Computed values

With r²SCAN, we obtain for Cu6TaNbS8 [P-4m2] a Nb quadrupolar coupling constant C_Q (absolute value) of 0.790 MHz and a highest nuclear quadrupole resonance frequency of niobium of 0.132 MHz.
With r²SCAN, we obtain for Sc2ZrZn6 [P6/mmm] a Zr quadrupolar coupling constant C_Q (absolute value) of 38.0 MHz, a highest nuclear quadrupole resonance frequency of zirconium of 11.4 MHz, a Zn-site V_zz of 6.66 ×10²¹ V/m², an EFG asymmetry parameter η at the Zn site of 0.36, a Zn quadrupolar coupling constant C_Q (absolute value) of 19.6 MHz and a highest nuclear quadrupole resonance frequency of zinc of 5.75 MHz.
With r²SCAN, we obtain for LiNiNpS3 [P21/m] a Ni quadrupolar coupling constant C_Q (absolute value) of 14.4 MHz and a highest nuclear quadrupole resonance frequency of nickel of 8.02 MHz.
With r²SCAN, we obtain for Ca2Co2Si2C [C2/m] a Co quadrupolar coupling constant C_Q (absolute value) of 30.4 MHz, a highest nuclear quadrupole resonance frequency of cobalt of 5.99 MHz, a Si-site V_zz of 3.45 ×10²¹ V/m², an EFG asymmetry parameter η at the Si site of 0.51, a C-site V_zz of -3.87 ×10²¹ V/m² and an EFG asymmetry parameter η at the C site of 0.33.
With r²SCAN, we obtain for LiAl(SO4)2 [C2/m] an Al quadrupolar coupling constant C_Q (absolute value) of 4.07 MHz, a highest nuclear quadrupole resonance frequency of aluminum of 1.17 MHz, a S-site V_zz of -3.16 ×10²¹ V/m², an EFG asymmetry parameter η at the S site of 0.41, a S quadrupolar coupling constant C_Q (absolute value) of 5.30 MHz and a highest nuclear quadrupole resonance frequency of sulfur of 2.72 MHz.
With r²SCAN+U, we obtain for SrCaMnGaO5 [C2] a Ca quadrupolar coupling constant C_Q (absolute value) of 1.69 MHz, a highest nuclear quadrupole resonance frequency of calcium of 0.336 MHz, a Ga-site V_zz of -8.74 ×10²¹ V/m², an EFG asymmetry parameter η at the Ga site of 0.04, a Ga quadrupolar coupling constant C_Q (absolute value) of 36.1 MHz and a highest nuclear quadrupole resonance frequency of gallium of 18.1 MHz.
Calculations on Cs3SbF8 [P63mc] with r²SCAN yield a Sb quadrupolar coupling constant C_Q (absolute value) of 24.1 MHz and a highest nuclear quadrupole resonance frequency of antimony of 7.24 MHz.
With r²SCAN+rVV10, we obtain for KBaHI2 [P4/nmm] a Ba quadrupolar coupling constant C_Q (absolute value) of 35.2 MHz, a highest nuclear quadrupole resonance frequency of barium of 17.6 MHz, a H-site V_zz of -0.061 ×10²¹ V/m², an EFG asymmetry parameter η at the H site of 0.00, a H quadrupolar coupling constant C_Q (absolute value) of 0.0042 MHz and a highest nuclear quadrupole resonance frequency of hydrogen of 0.0032 MHz.
With r²SCAN, we obtain for GdZnAl [P63/mmc] a Zn quadrupolar coupling constant C_Q (absolute value) of 17.8 MHz, a highest nuclear quadrupole resonance frequency of zinc of 5.35 MHz, an Al-site V_zz of 2.63 ×10²¹ V/m², an EFG asymmetry parameter η at the Al site of 0.00, an Al quadrupolar coupling constant C_Q (absolute value) of 9.31 MHz and a highest nuclear quadrupole resonance frequency of aluminum of 2.79 MHz.
Calculations on Sr2BiNiO6 [I4/m] with r²SCAN+U yield a Bi quadrupolar coupling constant C_Q (absolute value) of 193 MHz, a highest nuclear quadrupole resonance frequency of bismuth of 32.1 MHz, a Ni-site V_zz of -0.74 ×10²¹ V/m², an EFG asymmetry parameter η at the Ni site of 0.00, a Ni quadrupolar coupling constant C_Q (absolute value) of 2.90 MHz and a highest nuclear quadrupole resonance frequency of nickel of 1.45 MHz.
Calculations on CsNa2Cd2Cl7 [I4/mmm] with r²SCAN+rVV10 yield a Na quadrupolar coupling constant C_Q (absolute value) of 0.464 MHz, a highest nuclear quadrupole resonance frequency of sodium of 0.232 MHz, a Cd-site V_zz of -4.22 ×10²¹ V/m² and an EFG asymmetry parameter η at the Cd site of 0.00.
With r²SCAN, we obtain for Ti2Ni2Al [P42/mnm] an Al quadrupolar coupling constant C_Q (absolute value) of 7.31 MHz and a highest nuclear quadrupole resonance frequency of aluminum of 2.19 MHz.
With r²SCAN+U, we obtain for SrCo3(CO3)4 [R3] a Co quadrupolar coupling constant C_Q (absolute value) of 96.6 MHz and a highest nuclear quadrupole resonance frequency of cobalt of 20.5 MHz.
With r²SCAN, we obtain for LaPdCuSn2 [P21/m] a Pd quadrupolar coupling constant C_Q (absolute value) of 29.1 MHz, a highest nuclear quadrupole resonance frequency of palladium of 8.60 MHz, a Cu-site V_zz of -1.32 ×10²¹ V/m², an EFG asymmetry parameter η at the Cu site of 0.31, a Cu quadrupolar coupling constant C_Q (absolute value) of 7.02 MHz and a highest nuclear quadrupole resonance frequency of copper of 3.56 MHz.
With r²SCAN, we obtain for Hf2ZrZn [P4/mmm] a Zr quadrupolar coupling constant C_Q (absolute value) of 5.18 MHz, a highest nuclear quadrupole resonance frequency of zirconium of 1.55 MHz, a Zn-site V_zz of -1.70 ×10²¹ V/m², an EFG asymmetry parameter η at the Zn site of 0.00, a Zn quadrupolar coupling constant C_Q (absolute value) of 5.01 MHz and a highest nuclear quadrupole resonance frequency of zinc of 1.50 MHz.
With r²SCAN+U+rVV10, we obtain for RbLiFeBr4 [I-4] a Li quadrupolar coupling constant C_Q (absolute value) of 0.045 MHz, a highest nuclear quadrupole resonance frequency of lithium of 0.023 MHz, a Fe-site V_zz of 26.9 ×10²¹ V/m², an EFG asymmetry parameter η at the Fe site of 0.00, a Br-site V_zz of 15.6 ×10²¹ V/m² and an EFG asymmetry parameter η at the Br site of 0.09.
With r²SCAN, we obtain for LaZrGe3 [P63/mmc] a Zr quadrupolar coupling constant C_Q (absolute value) of 17.0 MHz, a highest nuclear quadrupole resonance frequency of zirconium of 5.11 MHz, a Ge-site V_zz of -3.67 ×10²¹ V/m², an EFG asymmetry parameter η at the Ge site of 0.35, a Ge quadrupolar coupling constant C_Q (absolute value) of 17.4 MHz and a highest nuclear quadrupole resonance frequency of germanium of 2.87 MHz.
With r²SCAN, we obtain for Ba2ScPd7P3 [I-4m2] a Sc quadrupolar coupling constant C_Q (absolute value) of 3.91 MHz and a highest nuclear quadrupole resonance frequency of scandium of 0.838 MHz.
Calculations on wolframite-type MnMoO4 with r²SCAN+U yield a Mo quadrupolar coupling constant C_Q (absolute value) of 4.56 MHz and a highest nuclear quadrupole resonance frequency of molybdenum of 1.22 MHz.
Calculations on Sr2MgCu4Ga3 [P-4m2] with r²SCAN yield a Mg quadrupolar coupling constant C_Q (absolute value) of 3.13 MHz and a highest nuclear quadrupole resonance frequency of magnesium of 0.940 MHz.
With r²SCAN+rVV10, we obtain for NaHgGaBr4 [C2/m] a Ga quadrupolar coupling constant C_Q (absolute value) of 18.7 MHz and a highest nuclear quadrupole resonance frequency of gallium of 10.1 MHz.
With r²SCAN, we obtain for CuScW2O8 [P-1] a Sc quadrupolar coupling constant C_Q (absolute value) of 15.9 MHz, a highest nuclear quadrupole resonance frequency of scandium of 3.06 MHz, a W-site V_zz of 19.1 ×10²¹ V/m² and an EFG asymmetry parameter η at the W site of 0.61.
Calculations on Hf3CrAl3Ge2 [P-62m] with r²SCAN yield a Cr quadrupolar coupling constant C_Q (absolute value) of 3.21 MHz, a highest nuclear quadrupole resonance frequency of chromium of 1.60 MHz, an Al-site V_zz of -2.47 ×10²¹ V/m², an EFG asymmetry parameter η at the Al site of 0.48, an Al quadrupolar coupling constant C_Q (absolute value) of 8.76 MHz and a highest nuclear quadrupole resonance frequency of aluminum of 2.52 MHz.
Calculations on ScTi2Zn6 [P6/mmm] with r²SCAN yield a Ti quadrupolar coupling constant C_Q (absolute value) of 32.7 MHz, a highest nuclear quadrupole resonance frequency of titanium of 7.01 MHz, a Zn-site V_zz of 5.93 ×10²¹ V/m², an EFG asymmetry parameter η at the Zn site of 0.01, a Zn quadrupolar coupling constant C_Q (absolute value) of 17.5 MHz and a highest nuclear quadrupole resonance frequency of zinc of 5.25 MHz.